Calculated properties

r²SCAN+rVV10 run on C₁₀H₈ClN₃O₂ (P1̄, triclinic) finished: hole mass 8° off the c-axis = 3.0 m_e, hole mass along an axis tilted 9° from [110] = 5.6 m_e
DFT (r2SCAN) run on Sr2YOsO6 (P21/c) finished: hole effective mass along b = 1.8 m_e, effective mass of holes in the a direction = 2.1 m_e
r²SCAN+rVV10 run on rubidium platinum sulfide Rb₂PtS₂ (Immm, orthorhombic) finished: effective mass of holes in the a direction = 0.75 m_e, hole effective mass along b = 1.3 m_e, hole eff. mass (c direction) = 8.8 m_e
r²SCAN+U run on niobium vanadium oxide Nb₂VO₆ (P4₂/mnm, tetragonal) finished: effective mass of holes in the a–b plane = 5.1 m_e, hole eff. mass (c direction) = 3.1 m_e
r²SCAN+rVV10 run on PaOBr (R-3m) finished: effective mass of holes in the a–b plane = 8.7 m_e
r²SCAN+U run on Sr3Mn2O7 (I4/mmm) finished: effective mass of holes in the a–b plane = 3.2 m_e, hole eff. mass (c direction) = 2.1 m_e
DFT (r2SCAN) run on Ba3ZrTa4O15 (P4/mbm) finished: hole eff. mass (c direction) = 0.21 m_e
DFT (r2SCAN) run on potassium barium lanthanum fluoride KBaLaF₆ (P6̄, hexagonal) finished: effective mass of holes in the a–b plane = 11 m_e, hole eff. mass (c direction) = 8.5 m_e
DFT (r2SCAN) run on sodium lithium thallium fluoride NaLiTl₂F₈ (P2/m, monoclinic) finished: hole effective mass along b = 2.4 m_e, hole eff. mass (c direction) = 2.5 m_e, effective mass of holes normal to the (100) plane = 36 m_e
r²SCAN+rVV10 run on C₁₅H₁₃Cl₂NOS (P1̄, triclinic) finished: hole mass along an axis tilted 18° from [11̄1] = 6.6 m_e, hole mass along an axis tilted 22° from [101̄] = 11 m_e
r²SCAN+rVV10 run on Sr5Sb2O2 (Ima2) finished: hole eff. mass (c direction) = 0.38 m_e, hole effective mass along b = 0.39 m_e, effective mass of holes in the a direction = 2.8 m_e
r²SCAN+U run on CrSnVO6 (P42nm) finished: effective mass of holes in the a–b plane = 4.0 m_e, hole eff. mass (c direction) = 17 m_e
DFT (r2SCAN) run on titanium palladium arsenide Ti₃Pd₄As₄ (I4̄2m, tetragonal) finished: effective mass of holes in the a–b plane = 0.96 m_e, hole eff. mass (c direction) = 0.97 m_e
r²SCAN+rVV10 run on Ba3InS4Cl (I4/mcm) finished: effective mass of holes in the a–b plane = 2.1 m_e, hole eff. mass (c direction) = 0.65 m_e
DFT (r2SCAN) run on bismuth molybdenum oxide Bi₁₄Mo₅O₃₆ (C2, monoclinic) finished: hole effective mass along b = 14 m_e, hole eff. mass (c direction) = 16 m_e, effective mass of holes normal to the (100) plane = 30 m_e
DFT (r2SCAN) run on O₄RbSbTi (P2₁/m, monoclinic) finished: effective mass of holes along c* = 1.1 m_e, effective mass of holes in the a direction = 2.5 m_e, hole effective mass along b = 4.4 m_e
DFT (r2SCAN) run on cerium ruthenium sulfide CeRuS₃ (Pnma, orthorhombic) finished: hole effective mass along b = 1.2 m_e, effective mass of holes in the a direction = 2.0 m_e, hole eff. mass (c direction) = 2.6 m_e
r²SCAN+rVV10 run on C₁₂H₁₀CdN₆O₃ (P1̄, triclinic) finished: effective mass of holes in the a direction = 9.3 m_e, hole mass along an axis tilted 13° from [011̄] = 18 m_e, hole mass along an axis tilted 12° from [011] = 39 m_e
r²SCAN+U run on Tl2Co(SeO4)2·6H2O (P21/c) finished: hole effective mass at 5 degrees from the direction perpendicular to the ab plane = 44 m_e
DFT (r2SCAN) run on CaCuSSe₂Y (Cmcm, orthorhombic) finished: hole eff. mass (c direction) = 0.85 m_e, effective mass of holes in the a direction = 0.95 m_e, hole effective mass along b = 1.4 m_e
DFT (r2SCAN) run on CuO₆TeZn₂ (P2₁/c, monoclinic) finished: hole effective mass along b = 4.4 m_e, valence-band hole effective mass at an angle of 9° to a = 5.4 m_e, hole effective mass at 9 degrees from the direction perpendicular to the ab plane = 22 m_e
DFT (r2SCAN) run on gallium aluminum nitride GaAl₇N₈ (Cm, monoclinic) finished: valence-band hole effective mass at an angle of 2° to a = 0.45 m_e, hole effective mass along b = 3.4 m_e, hole effective mass at 2 degrees from the direction perpendicular to the ab plane = 3.5 m_e
DFT (r2SCAN) run on O₅Sb₂Sr₂ (Pnma, orthorhombic) finished: hole eff. mass (c direction) = 0.36 m_e, hole effective mass along b = 2.2 m_e, effective mass of holes in the a direction = 24 m_e
DFT (r2SCAN) run on C₂LiLuN₄ (Pbcn, orthorhombic) finished: effective mass of holes in the a direction = 1.1 m_e, hole effective mass along b = 1.5 m_e, hole eff. mass (c direction) = 1.6 m_e
DFT (r2SCAN) run on Li2BeTiO4 (I-4) finished: effective mass of holes in the a–b plane = 4.4 m_e, hole eff. mass (c direction) = 5.3 m_e
r²SCAN+rVV10 run on Cu3NbTe3Se (R3m) finished: effective mass of holes in the a–b plane = 0.39 m_e, hole eff. mass (c direction) = 0.76 m_e
r²SCAN+rVV10 run on rubidium silver uranium sulfide Rb₂Ag₂US₄ (C2/m, monoclinic) finished: hole effective mass along b = 0.94 m_e, effective mass of holes in the a direction = 8.0 m_e
r²SCAN+rVV10 run on CmSeBr (P2₁/c, monoclinic) finished: hole eff. mass (c direction) = 0.30 m_e, hole effective mass along b = 7.3 m_e
r²SCAN+rVV10 run on francium protactinium sulfide Fr₃PaS₄ (Cmmm, orthorhombic) finished: hole effective mass along b = 0.81 m_e, effective mass of holes in the a direction = 1.3 m_e, hole eff. mass (c direction) = 1.6 m_e
r²SCAN+U run on copper cobalt chromium fluoride CuCoCrF₆ (P3̄1c, trigonal) finished: effective mass of holes in the a–b plane = 16 m_e, hole eff. mass (c direction) = 9.3 m_e
DFT (r2SCAN) run on calcium tin oxide CaSnO₃ (P2₁/c, monoclinic) finished: effective mass of holes at 18° to the bc-plane normal = 2.8 m_e, hole effective mass along b = 6.4 m_e, hole mass 18° off the c-axis = 11 m_e
r²SCAN+rVV10 run on cesium mercury aluminum iodide CsHgAl₂I₈ (P3̄, trigonal) finished: effective mass of holes in the a–b plane = 2.5 m_e, hole eff. mass (c direction) = 7.4 m_e